Simulation summary

| Compound | Space group | Functional | Remark | κL along a at 300 K (BTE, r2SCAN+U) [W m⁻¹ K⁻¹] | κ_lat,b (300 K, BTE, r²SCAN+U) [W m⁻¹ K⁻¹] | r²SCAN+U Boltzmann transport lattice thermal conductivity κ_lat along [001] at 300 K [W m⁻¹ K⁻¹] | Maximum directional κL at 300 K from the r2SCAN+U phonon Boltzmann transport equation [W m⁻¹ K⁻¹] | Average lattice thermal conductivity of the isotopically pure crystal at 300 K (BTE, r2SCAN+U) [W m⁻¹ K⁻¹] |
|---|---|---|---|---|---|---|---|---|
| BaSr2Y2Cu2PtO10 | Cm | r2SCAN+U | without scattering by spins | 1.97 | 2.58 | 2.47 | 2.58 | 2.29 |